Calculated properties

Within r2SCAN+rVV10, SrF2(111) on top of Rh(111) (remark: this method missed its lab check) is found to have an out-of-plane static permittivity of the film's bulk crystal of 6.49 and a bulk electronic dielectric constant of the film material normal to the interface of 2.18.